r2SCAN run on Al3Ni2Ta (space group Cmmm) finished: lowest zone-centre optic mode frequency (negative when imaginary) = 115.1 cm^-1
r2SCAN+rVV10 run on CaFe2O4-type BaDy2S4, at T = 300 K finished: wavenumber below which vibrational modes carry 50% of the heat current = 43 cm^-1, wavenumber below which vibrational modes carry 90% of the heat current = 104 cm^-1
r2SCAN run on CoRu3 (space group P63/mmc) finished: Co 3d orbital occupancy per atom = 7.7, centroid of the occupied Co 3d PDOS (EF = 0) = -2.48 eV, Ru 4d orbital occupancy per atom = 7.2, centroid of the occupied Ru 4d PDOS (EF = 0) = -3.40 eV
r2SCAN run on Au2MgSnSr (space group I-4m2) finished: N(EF) = 0.56 per eV per atom